Computed values

* PtAu in P63/mmc: EAM (force field) unit cell volume 68.41 Å³, number of atoms in the cell 4, volume per atom 17.10 Å³
* 2H-WTe2: rev-vdW-DF2 unit cell volume 152.8 Å³, number of formula units Z 2
* MgAl2P2 in P63/mmc: AM05 unit-cell volume 194.5 Å³, number of formula units Z 2
* 2H-SnS2: vdW-DF3-opt2 cell volume (Z = 1) 68.46 Å³
* Cs2Sb in No. 62: PBEsol unit cell volume 1120 Å³, number of formula units Z 8
* A15 SnV3: r2SCAN unit cell volume 120.5 Å³, number of formula units Z 2
* Ca2LaCP in P4mm: PET-OMAD-S (machine-learned potential) cell volume V 122.5 Å³, number of formula units Z 1
* InNi2P in No. 59: r2SCAN unit cell volume 115.2 Å³, number of atoms in the cell 8